Ag₃TeS (R3̄) was studied in r2SCAN meta-GGA, where its 400–700 nm absorption cross section per volume of a sphere in water in the small-particle limit equals 9.5 μm²/μm³ and its 700–1350 nm absorption cross section per volume of a sphere in water in the small-particle limit equals 11 μm²/μm³.

Within r2SCAN meta-GGA, Zn6Sb (P4/mmm) is found to have a 400–700 nm absorption cross section per volume of a sphere in water in the small-particle limit of 11 μm²/μm³ and a 700–1350 nm absorption cross section per volume of a sphere in water in the small-particle limit of 2.0 μm²/μm³.

Within r2SCAN meta-GGA, Mg₄Cu₂In₅ (P2/m) is found to have a 400–700 nm absorption cross section per volume of a sphere in water in the small-particle limit of 8.0 μm²/μm³ and a 700–1350 nm absorption cross section per volume of a sphere in water in the small-particle limit of 1.3 μm²/μm³.

FeRh₄Ir₄ (I4/mmm) was studied in r2SCAN meta-GGA, where its 400–700 nm absorption cross section per volume of a sphere in water in the small-particle limit equals 6.8 μm²/μm³ and its 700–1350 nm absorption cross section per volume of a sphere in water in the small-particle limit equals 1.6 μm²/μm³.

Dy₁₂Re₅C₁₅ (P6̄2m) was studied in r2SCAN meta-GGA, where its 400–700 nm absorption cross section per volume of a sphere in water in the small-particle limit equals 12 μm²/μm³ and its 700–1350 nm absorption cross section per volume of a sphere in water in the small-particle limit equals 4.3 μm²/μm³.

Within r2SCAN meta-GGA, Ba4Zn3Ge5 (P-6m2) is found to have a 400–700 nm absorption cross section per volume of a sphere in water in the small-particle limit of 15 μm²/μm³ and a 700–1350 nm absorption cross section per volume of a sphere in water in the small-particle limit of 5.6 μm²/μm³.

Sr₃Ir₂In₃ (Cmcm) was studied in r2SCAN meta-GGA, where its 400–700 nm absorption cross section per volume of a sphere in water in the small-particle limit equals 22 μm²/μm³ and its 700–1350 nm absorption cross section per volume of a sphere in water in the small-particle limit equals 7.7 μm²/μm³.

Ta₃Mo₈ (C2/m) was studied in r2SCAN meta-GGA, where its 400–700 nm absorption cross section per volume of a sphere in water in the small-particle limit equals 10 μm²/μm³ and its 700–1350 nm absorption cross section per volume of a sphere in water in the small-particle limit equals 3.8 μm²/μm³.